Calculations on HfTi4Ir5 (P4/mmm) with DFT (r2SCAN) yield a shear modulus of 89.9 GPa, a Young's modulus of 240 GPa, a Poisson ratio of 0.33, a density of 14.4 g/cm³, a hydrostatic bulk modulus of 239 GPa and a universal anisotropy index of 0.21.